Compound	Symmetry	Method	Result
Er4V4In7	I4/mmm	DFT (PBE)	unit cell volume (60 atoms) 1381 Å³; volume per atom 23.02 Å³
HfSnO4	P-4m2	PW91	unit cell volume (6 atoms) 70.81 Å³
Na2CePmS4	P2/m	r2SCAN meta-GGA	unit cell volume (Z = 1) 195.8 Å³
α-ThSi2-type LaSi2	I41/amd	LAK	unit cell volume (12 atoms) 266.3 Å³
Mg2Hf3ZrIn2	Fmmm	HSE06 hybrid DFT	unit cell volume 687.8 Å³; number of atoms in the cell 32
NiAuSnSb	P3m1	DFT (PBEsol)	unit cell volume (4 atoms) 78.14 Å³
Rb2MnSe2O6	R-3m	PBE+U	unit cell volume (hexagonal axes, 33 atoms) 572.9 Å³
FeGaSiO5	Pnma	r2SCAN meta-GGA	unit cell volume (32 atoms) 369.9 Å³; volume per atom 11.56 Å³
Sr3SnBr4F4	P4mm	r²SCAN+rVV10	unit cell volume 256.7 Å³; number of atoms in the cell 12
body-centered cubic Pd	-	AM05	unit cell volume (2 atoms) 29.16 Å³; volume per atom 14.58 Å³
BaSrTi2O6	R3m	r2SCAN meta-GGA	unit cell volume (hexagonal axes, 30 atoms) 374.7 Å³
GaAl4Sb5	Imm2	DFT (PBEsol)	unit cell volume 583.9 Å³; number of formula units Z 2
SrInBi	P4/nmm	r²SCAN+rVV10	unit cell volume 216.2 Å³; number of formula units Z 2; volume per atom 36.04 Å³
CdSnS2	R-3m	r²SCAN+rVV10	unit cell volume (hexagonal axes, 12 atoms) 265.9 Å³
PbCu(OH)4	Pc	r²SCAN+rVV10	unit cell volume 205.4 Å³; number of atoms in the cell 20; volume per atom 10.27 Å³
Sr2VReO6	Fm-3m	r2SCAN meta-GGA	unit cell volume (Z = 4) 480.0 Å³; volume per atom 12.00 Å³